Computed values

r²SCAN run on V₃Rh contact on AlGaN₂ (0001) finished: interface energy = 0.93 J/m²
r²SCAN run on YIn contact on In₂AsP (001) finished: interface energy = -1.15 J/m²
r²SCAN run on Ti₅Si₃ contact on ZnSe (110) finished: interface energy = 0.78 J/m²
r²SCAN run on Pb on ZnSe(001) finished: interface energy = 0.33 J/m²
r²SCAN run on PdTe₂ contact on β-Ga₂O₃ (100) finished: interface energy = 0.99 J/m²
r²SCAN run on CrPt₃ contact on β-Ga₂O₃ (100) finished: interface energy = 2.29 J/m²
r²SCAN run on HfSi contact on Si (110), with segregated B finished: interface energy = 1.32 J/m²
r²SCAN run on Hf contact on GaAs (110) finished: interface energy = -0.407 J/m²
r²SCAN run on Ti₂In₅ contact on AlGaN₂ (101̄0) finished: interface energy = 0.82 J/m²
r²SCAN run on Cr3Si on Si(001), with segregated As finished: interface energy = 1.75 J/m²
r²SCAN run on RhSb contact on InGaP₂ (001) finished: interface energy = 0.74 J/m²
r²SCAN run on VSi2 on ZnS(001) finished: interface energy = 1.57 J/m²